[r2SCAN+rVV10] CoTaTe₄ (Pmn2₁, No. 31): orbital-resolved DOS at E_F for Co 3d (eV⁻¹ per Co atom) = 0.059, orbital-resolved DOS at E_F for Ta 5d (eV⁻¹ per Ta atom) = 0.33, orbital-resolved DOS at E_F for Te 5s (eV⁻¹ per Te atom) = 0.003, orbital-resolved DOS at E_F for Te 5p (eV⁻¹ per Te atom) = 0.10
[r2SCAN with spin–orbit coupling] BaSeS₂ (P-42₁m, No. 113), electron carriers: Seebeck coefficient at room temperature and a carrier concentration of 1e+18 cm⁻³ = -462 μV K⁻¹, Seebeck coefficient at room temperature and a carrier concentration of 1e+19 cm⁻³ = -268 μV K⁻¹, Seebeck coefficient at room temperature and a carrier concentration of 1e+20 cm⁻³ = -108 μV K⁻¹, Seebeck coefficient at room temperature and a carrier concentration of 1e+21 cm⁻³ = -60 μV K⁻¹
[r2SCAN] Hf₂Cr₃Ir (P6₃/mmc, No. 194): EFG V_zz (Cr) = 1.29 ×10²¹ V/m², asymmetry parameter η of the Cr EFG tensor = 0.70
[r2SCAN] CuAu₆In₂ (P4₂/mnm, No. 136): formation energy from the elements = -0.12 eV/atom